r²SCAN run on Ga2CuRh4Sc (space group P4/mmm, no. 123) finished: ωp = 3.93 eV, rms electron group velocity at EF = 4.77 ×10⁵ m/s, product of resistivity and mean free path = 16.2 ×10⁻¹⁶ Ω m², smallest intraband plasma frequency = 3.55 eV, highest plasma frequency ωp in any direction = 4.11 eV, resistivity × MFP along the best axis = 15.2 ×10⁻¹⁶ Ω m²
r²SCAN run on Au2Ba4N (space group P21/m, no. 11) finished: ωp = 1.91 eV, rms electron group velocity at EF = 2.98 ×10⁵ m/s, product of resistivity and mean free path = 43.3 ×10⁻¹⁶ Ω m², smallest intraband plasma frequency = 1.32 eV, highest plasma frequency ωp in any direction = 2.34 eV, resistivity × MFP along the best axis = 27.3 ×10⁻¹⁶ Ω m²